Computed values

Task: estimate the HSE06 hybrid DFT result for AsKZn (P4/nmm).
Answer: unit cell volume (6 atoms) 147.8 Å³

Task: estimate the r2SCAN meta-GGA result for BaGeMn (P4/nmm).
Answer: unit cell volume 161.6 Å³ and number of formula units Z 2

Task: estimate the r2SCAN meta-GGA result for schafarzikite (FeO4Sb2).
Answer: cell volume (Z = 4) 441.0 Å³

Q: What does DFT (PBE) give for CsPt2Bi2 (I4/mmm)?
A: The volume of the unit cell (Z = 2) is 327.6 Å³.

Task: estimate the r2SCAN meta-GGA result for Ga2N4Sr3 (C2/c).
Answer: cell volume V (Z = 4) 563.4 Å³ and volume per atom 15.65 Å³

Task: estimate the r2SCAN meta-GGA result for Au2RhY8 (C2/m).
Answer: unit cell volume (22 atoms) 589.4 Å³

Q: What does MACE-MPA-0 (machine-learned potential) give for CoHgO4Pd2 (C2/m)?
A: The volume of the unit cell is 215.2 Å³ and the number of formula units Z is 2.

Q: What does r2SCAN meta-GGA give for LuNaO2 (R-3m)?
A: The unit cell volume (hexagonal axes) is 156.7 Å³ and the number of atoms in the cell is 12.

Q: What does PET-OMAD-S (machine-learned potential) give for D019 trititanium aluminide?
A: The cell volume V (8 atoms) is 129.0 Å³.

Q: What does HSEsol give for Ba2HgI2O2 (C2/m)?
A: The conventional cell volume is 395.1 Å³ and the number of formula units Z is 2.

Q: What does PET-OMAD-S (machine-learned potential) give for IrSc2 (I4/mcm)?
A: The unit-cell volume is 233.5 Å³ and the number of atoms in the cell is 12.

Q: What does HSE06 hybrid DFT give for H6LaRh (R-3m)?
A: The unit-cell volume (hexagonal axes, Z = 3) is 220.4 Å³ and the volume per atom is 9.182 Å³.

Q: What does HSE06 hybrid DFT give for AcAt3 (P6_3/m)?
A: The unit cell volume (8 atoms) is 370.3 Å³ and the volume per atom is 46.29 Å³.

Task: estimate the DFT-LDA result for AgCuAl4 (R-3m).
Answer: volume of the unit cell (hexagonal axes) 298.0 Å³ and number of formula units Z 3

Task: estimate the MACE-MPA-0 (machine-learned potential) result for OZr3 (P6_322).
Answer: volume of the unit cell 146.3 Å³, number of atoms in the cell 8 and volume per atom 18.29 Å³

Q: What does r2SCAN meta-GGA give for CdCu2La2 (Cmmm)?
A: The conventional cell volume (10 atoms) is 242.8 Å³.

Task: estimate the MACE-MPA-0 (machine-learned potential) result for LiMn2NaS4 (Pm).
Answer: unit cell volume 175.2 Å³ and number of atoms in the cell 8

Q: What does PW91 give for CaF2-type cobalt disilicide?
A: The cell volume is 155.2 Å³, the number of atoms in the cell is 12 and the volume per atom is 12.93 Å³.

Task: estimate the PET-MAD-S 1.6 (machine-learned potential) result for S3Se3Sr2 (P1).
Answer: unit cell volume 214.7 Å³ and number of formula units Z 1

Q: What does DFT-LDA give for K2Te (Fm-3m)?
A: The conventional cell volume is 496.0 Å³ and the number of atoms in the cell is 12.

Q: What does r2SCAN meta-GGA give for Ag4AuIn (Pm)?
A: The cell volume V (Z = 1) is 108.5 Å³.

Q: What does r2SCAN+D4 give for NbSeTe (P2_1/m)?
A: The conventional cell volume (6 atoms) is 151.4 Å³.

Q: What does r2SCAN meta-GGA give for BaNaP6 (Cm)?
A: The unit cell volume (16 atoms) is 373.2 Å³.

Q: What does DFT (PBEsol) give for CsLuS2 (R-3m)?
A: The conventional cell volume (hexagonal axes, 12 atoms) is 321.8 Å³ and the volume per atom is 26.81 Å³.